Simulation summary

With r2SCAN meta-GGA, we obtain for MnGa (space group R-3m) a K0 of 83 GPa. Calculations on Rb₂NbSeBr₃F₂ (space group Fmm2) with HISS yield a calculated Eg^dir of 3.072 eV and a harmonic average of the effective mass of holes over crystal directions of 1.270 m_e. Calculations on Ti6C2N (space group P42/mnm) with r2SCAN meta-GGA yield a lightness in the CIE L*a*b* color space of 72, an a* value of -1, a b* (CIELAB color) of -1 and a CIELAB chroma C* of 1. With r2SCAN meta-GGA, we obtain for C₁₀H₈Cl₂N₂S₂Sn (space group C2/c) a r2SCAN-calculated gap in the absence of spin-orbit effects of 2.77 eV. Calculations on Gd₃MoO₇ (space group Pnma) with HSE06 hybrid DFT yield a max abs(m) in Gd atomic spheres of 6.88 Bohr magnetons and a max abs(m) in Mo atomic spheres of 0.50 Bohr magnetons. Calculations on Ca₂Pd₃Sb₂ (space group C2/m) with r2SCAN meta-GGA (remark: metallic, and in good metals electrons carry most of the heat) yield a bulk/shear modulus ratio of 3.31, a speed of longitudinal sound waves of 3.93 km/s, a transverse sound velocity of 1.82 km/s, a Debye-averaged speed of sound of 2.05 km/s, a T_Debye of 219 K and a κph,min of 0.54 W/mK. With r2SCAN meta-GGA, we obtain for Li₂PbBeO₄ (space group I4̄) a zz component of the Pb electric-field-gradient tensor in its principal axis system of -2.07 ×10²¹ V/m², a (Vxx − Vyy)/Vzz at the Pb site of 0.00, a zz component of the Be electric-field-gradient tensor in its principal axis system of 0.06 ×10²¹ V/m², a (Vxx − Vyy)/Vzz at the Be site of 0.00, a magnitude of the Be quadrupole coupling constant of 0.076 MHz and a position of the highest-frequency peak in the beryllium NQR spectrum of 0.038 MHz. With DFT-LDA, we obtain for Hg₄MnSe₂Te₃ (space group Imm2) (remark: not the ground state) a density of states within about 0.2 eV of the Fermi energy of 0.073 states/eV per atom, a spin polarization near EF of 52.30 % and a largest on-site spin moment of 4.135 Bohr magnetons. Calculations on Ba₃Sc₁₀Ru₈ (space group P4/mmm) with r2SCAN meta-GGA yield a volume per atom of 26 Å³/atom. With r²SCAN+rVV10, we obtain for Al₂GeTe (space group P3̄m1) a volume per atom of 28 Å³/atom. Calculations on Sn₄TeS₃ (space group Pmn2₁) with r²SCAN+rVV10 yield a me* (DOS) of 1.2 m_e, a NC (300 K) of 3.2e+19 cm⁻³, an energy separation to the next conduction band of 0.00 eV, an effective mass of holes of 0.25 m_e, a valence band DOS mass of 1.4 m_e and a valence-band effective DOS at 300 K of 4.1e+19 cm⁻³. With r2SCAN meta-GGA, we obtain for La₂Mg₃Ag₂ (space group C2/m) an ε2 at 0.5 eV excluding the intraband (Drude) term of 77, an ε2 at 0.75 eV excluding the intraband (Drude) term of 59, an ε2 at 1 eV excluding the intraband (Drude) term of 43, an ε2 at 1.25 eV excluding the intraband (Drude) term of 28, an ε2 at 1.5 eV excluding the intraband (Drude) term of 21 and an ε2 at 2 eV excluding the intraband (Drude) term of 14. Calculations on SmPtSi (space group I4₁md) with r²SCAN, with independent particles yield an extinction coefficient κ of the film at a wavelength of 365 nm of 1.40 and a n_film(365 nm) of 2.34. With r2SCAN meta-GGA, we obtain for LaHfP₂ (space group R3̄m) (remark: metallic, and in good metals electrons carry most of the heat) a carrier thermal conductivity at 300 K according to the Wiedemann–Franz law of 39 W/mK, a bulk/shear modulus ratio of 1.62, a speed of longitudinal sound waves of 5.26 km/s, a transverse sound velocity of 3.06 km/s, a Debye-averaged speed of sound of 3.39 km/s, a T_Debye of 360 K and a κph,min of 0.80 W/mK. With r²SCAN with spin–orbit coupling, we obtain for FeCoGaGe (space group F-43m) an orbital contribution to the Co magnetic moment with spins oriented along the c axis of 0.023 Bohr magnetons and an orbital contribution to the Co magnetic moment with spins oriented along the a axis of 0.031 Bohr magnetons. With r²SCAN+rVV10, we obtain for Ni₂Si(001) [Pnma]/SrHBr(001) [P4/nmm] a shortest nearest-neighbor distance across the interface of 2.40 Å and an interface dipole (ID) of 0.776 eV. With r2SCAN meta-GGA, we obtain for V₆C₅ (space group P3₁12) a density of 5.69 g/cm³, a decomposition energy (negative if stable) of -25 meV per atom, a cohesive energy of 6.67 eV per atom and a DOS at the Fermi level of 0.51 per eV per atom. Calculations on VPd2Au2 (space group I4/mmm) with r2SCAN meta-GGA yield a V-3d N(EF) per eV per V atom of 1.62, a Pd-4d N(EF) per eV per Pd atom of 0.46 and an Au-5d N(EF) per eV per Au atom of 0.12. Calculations on CB electrons in RbMnO₄ (space group Pnma) with r²SCAN with spin–orbit coupling (remark: The electrons are so heavy that they may hop rather than move in bands, which the calculation assumes) yield a maximum PF/τ at 300 K of 9.3 ×10¹⁰ W/(m K² s), a maximum PF/τ at 600 K of 11 ×10¹⁰ W/(m K² s) and a maximum PF/τ at 900 K of 10 ×10¹⁰ W/(m K² s). With HSE06 with spin–orbit coupling, we obtain for AlGaAs (Al fraction 0.0625)/AlAs, coherently strained to (001)-oriented GaAs a barrier height for electrons going from Al₀.₀₆₂₅Ga₀.₉₃₇₅As to AlAs of 0.0482 eV, a barrier height for holes going from Al₀.₀₆₂₅Ga₀.₉₃₇₅As to AlAs of 0.550 eV, a calculated band gap Eg of Al₀.₀₆₂₅Ga₀.₉₃₇₅As of 1.37 eV and a calculated band gap Eg of AlAs of 1.97 eV. With r²SCAN+U, we obtain for K₂NpBr₄Cl₂ (space group C2/m) a nearest-neighbour Np–Cl distance of 2.60 Å, a nearest-neighbour Np–Br distance of 2.77 Å and a nearest-neighbour K–Cl distance of 3.15 Å. With r²SCAN+U, we obtain for RbSrPuCl6 (space group P-31c) a nearest-neighbour Pu–Cl distance of 2.74 Å, a nearest-neighbour Sr–Cl distance of 2.90 Å and a nearest-neighbour Rb–Cl distance of 3.32 Å. With r²SCAN+rVV10 with HSE06 band edges, we obtain for Li at the Cd position (LiCd) in Ag₂CdSiTe₄ (space group I4̄2m) an acceptor ionization energy (0/-1) of 0.04 eV and a (0/-1) thermodynamic transition level below the conduction band edge of 1.07 eV. With r2SCAN meta-GGA, we obtain for YbMg₂FeH₈ (space group P3̄m1) a nearest-neighbour Fe–H distance of 1.56 Å, a nearest-neighbour Mg–H distance of 1.90 Å and a nearest-neighbour Yb–H distance of 2.43 Å.